Compound & Symmetry & Method & Remark & Result \\
\hline
tetragonal boron phosphide (BP) & P4$_2$/mnm, No. 136 & GGA-PBEsol & - & volume of the unit cell 97.61 Å³; number of atoms in the cell 8 \\
rhombohedral InGaN$_2$ & R3m, No. 160 & DFT-LDA & - & volume of the unit cell (hexagonal axes, 12 atoms) 158.9 Å³ \\
cubic Hg$_4$TeSe$_3$ & P$\bar{4}$3m, No. 215 & Stillinger-Weber (force field) & - & volume of the unit cell (8 atoms) 235.8 Å³ \\
tetragonal PrTiO$_2$S & P4/mmm, No. 123 & GGA-PBE & not the ground state & volume of the unit cell 75.79 Å³; number of formula units Z 1; volume per atom 15.16 Å³ \\
cubic Zn$_2$Co$_3$AlS$_8$ & P$\bar{4}$3m, No. 215 & r²SCAN & - & volume of the unit cell 908.3 Å³; number of atoms in the cell 56 \\
rhombohedral CaYS$_2$ & R$\bar{3}$m, No. 166 & rev-vdW-DF2 & - & volume of the unit cell (hexagonal axes) 259.3 Å³; number of atoms in the cell 12 \\
In2Au2Sn & P-3m1 & r²SCAN & - & volume of the unit cell 118.9 Å³; number of formula units Z 1 \\
monoclinic C$_5$Si$_3$ & Cm, No. 8 & r²SCAN & - & volume of the unit cell 147.0 Å³; number of formula units Z 2; volume per atom 9.187 Å³ \\
trigonal Hf$_3$FeCo$_2$ & P$\bar{3}$m1, No. 164 & GGA-PBEsol & - & volume of the unit cell 179.9 Å³; number of formula units Z 2 \\
Nb4CrFeB4 & P4/m & DFT-LDA & - & volume of the unit cell 109.2 Å³; number of formula units Z 1; volume per atom 10.92 Å³ \\
L11 PtCo & R-3m & SevenNet-0 (machine-learned potential) & - & volume of the unit cell (hexagonal axes) 82.31 Å³; number of formula units Z 3 \\
C17H14N2O4 & P-1 & r2SCAN+rVV10 & - & volume of the unit cell (74 atoms) 663.8 Å³ \\